DFT results

Task: estimate the r2SCAN+rVV10 result for Cs4Rb3NaBr8 (R-3m).
Answer: energy above hull 48 meV/atom, cohesive energy 3.11 eV/atom and density 3.62 g/cm³

Q: What does r2SCAN+rVV10 give for Rb2KTlBr6 (P21/c)?
A: The energy above hull is 14 meV/atom, the cohesive energy is 2.83 eV/atom, the density is 4.13 g/cm³ and the formation energy with spin-orbit coupling is -1.439 eV/atom.

Task: estimate the r2SCAN+rVV10 result for LiHgSI (Pmma).
Answer: energy above hull 0.0 meV/atom, cohesive energy 2.53 eV/atom, density 5.39 g/cm³ and formation energy with spin-orbit coupling -0.808 eV/atom

Task: estimate the r2SCAN+rVV10 result for KLiMgCl4 (P21/m).
Answer: energy above hull 99 meV/atom, cohesive energy 3.52 eV/atom and density 2.05 g/cm³